compound	symmetry	method	mean imaginary dielectric constant ε₂ due to interband transitions at wavelengths of 800 to 2500 nm
SmZn2Al2	I4/mmm	DFT (r2SCAN)	29
RhRuSe4	P21/c	DFT (r2SCAN)	12
Ca4AuGe3	Pmm2	DFT (r2SCAN)	14
TiZn2Ga	P4/mmm	DFT (r2SCAN)	19
NiRhCu2	P4mm	DFT (r2SCAN)	63
La2Ni2Ge	C2/c	DFT (r2SCAN)	40
Zr2FeAu	P4/mmm	DFT (r2SCAN)	39
Ag2PdSn	F-43m	DFT (r2SCAN)	17
Ce2NbWN6	P21/c	DFT (r2SCAN)	12
SrZnSi	P-6m2	DFT (r2SCAN)	8.5
Pt6Cu5Sn	Cmmm	DFT (r2SCAN)	27
HfZr2Rh5	Pbam	DFT (r2SCAN)	39
Ti2Mn2Sn	Cmmm	DFT (r2SCAN)	37
HfIn	P2/m	DFT (r2SCAN)	35
W2Ga3Al4	C2/m	DFT (r2SCAN)	20
SrPd9As2	I41/amd	DFT (r2SCAN)	46
Sc3IrSi3	C2/m	DFT (r2SCAN)	30
ZrVSi	P4/nmm	DFT (r2SCAN)	34
YZrAl2	Pmmm	DFT (r2SCAN)	31
MoRu3	Pmmn	DFT (r2SCAN)	59
HfPt8Cu2	C2/m	DFT (r2SCAN)	65
AuSn3Se4	I4/mmm	r2SCAN+rVV10	20
Sr3Cu2Ge4	C2/m	DFT (r2SCAN)	15
NbRuAs	Pnma	DFT (r2SCAN)	40